sodium peroxide (P-6m2)
functional: MACE-MPA-0 (machine-learned potential)
unit cell volume (4 atoms): 55.15 Å³
volume per atom: 13.79 Å³

MnFe3Al8 (C222)
functional: r²SCAN
unit cell volume: 320.6 Å³
number of atoms in the cell: 24

NbW7 (P-4m2)
functional: GFN1-xTB (tight binding)
cell volume V (8 atoms): 139.0 Å³

Ta9IrSb2 (P42/mmc)
functional: r2SCAN+rVV10
unit cell volume (Z = 2): 426.5 Å³
volume per atom: 17.77 Å³

AsBrHg3S4 (P6_3mc)
functional: HSEsol
unit cell volume (Z = 2): 449.5 Å³

F8PtSn (C2/c)
functional: r²SCAN
unit-cell volume: 538.8 Å³
number of formula units Z: 4

GaO4Ru (I4_1md)
functional: r2SCAN+rVV10
unit cell volume (24 atoms): 245.8 Å³

AgPd3S4 (Cmmm)
functional: r²SCAN
unit-cell volume: 316.3 Å³
number of formula units Z: 2